First-principles data

CuGaTeS (Cc), Tm incorporated on the Cu sublattice, in the growth limit that most favours this defect; r²SCAN with HSE06 band edges (remark: further charges may be stable); defect formation energy of the +2 charge state for E$_F$ at the valence band edge 1.29 eV; defect formation energy of the +1 charge state for E$_F$ at the valence band edge 2.21 eV; defect formation energy of the 0 charge state for E$_F$ at the valence band edge 3.02 eV
Cu3SnO4 (Cm), (110) surface, ending in half a plane of Cu over O; DFT (r2SCAN); work function 5.69 eV
non-crystalline La29.6Ba6.9Hf4.1O59.4; r²SCAN with HSE06's shift (remark: a learned potential made the glass); computed Tauc-plot optical bandgap 4.75 eV; real part of the refractive index at 633 nm 2.042
MgHf$_2$Ru$_5$B$_2$ (P4/mbm); DFT (r2SCAN); Ru–B nearest-neighbor distance 2.18 Å; Hf–B nearest-neighbor distance 2.63 Å; Mg–Ru nearest-neighbor distance 2.65 Å